compound  symmetry  functional  result
YMnGa  Pnma, no. 62  DFT (r2SCAN)  conventional cell volume 246.2 Å³; number of formula units Z 4
ZrCuSiAs-type LaZnAsO  P4/nmm, no. 129  r2SCAN+rVV10  volume of the unit cell 150.1 Å³; number of formula units Z 2; volume per atom 18.76 Å³
YAgS2  C2/m, no. 12  DFT (r2SCAN)  unit-cell volume 374.7 Å³; number of formula units Z 4
Li2CoCrO4  P2/m, no. 10  r2SCAN+U  unit cell volume (8 atoms) 66.88 Å³
BaPd2Al  Pmmn  PET-OMat-S (machine-learned potential)  volume of the conventional unit cell 196.4 Å³; number of formula units Z 2; volume per atom 24.55 Å³
Nb2V3Mo  R-3m  hybrid DFT (HSE06)  conventional cell volume (hexagonal axes, Z = 3) 276.3 Å³
CoCu  P63/mmc, no. 194  DFT-LDA  volume of the conventional unit cell 42.05 Å³; number of formula units Z 2
RuAl3Co2  P3m1  DFT (r2SCAN)  unit cell volume (6 atoms) 81.55 Å³; volume per atom 13.59 Å³